Calculated properties

formula & space group & functional & result & experiment \\
\hline
eta-AuSn₄ & Ccce & BEEF-vdW & formation energy -0.03 eV/atom & AuSn4 (η, Aea2): formation enthalpy -38.7 kJ/mol (273 K) \\
Y4Ru2Pd & R-3m & r2SCAN & n(Y 4d) per atom summed over filled states 2.0; mean energy of the filled yttrium 4d states measured from the Fermi level -1.74 eV; n(Ru 4d) per atom summed over filled states 7.6; mean energy of the filled ruthenium 4d states measured from the Fermi level -1.46 eV; n(Pd 4d) per atom summed over filled states 9.3; mean energy of the filled palladium 4d states measured from the Fermi level -3.36 eV & - \\
Li₆GaAl(O₂)₈ & C2/m & r2SCAN & largest site-resolved magnetic moment 0.28 Bohr magnetons; saturation magnetization 0.22 T; magnitude of the spin polarisation P at the Fermi energy 100 %; energy of the lowest non-ferromagnetic order relative to the ferromagnetic state 11 meV per magnetic atom & - \\
Nd₆WO₁₂ & R3̄ & r2SCAN & modulus of rigidity (G) 62 GPa; Young's modulus 163 GPa & - \\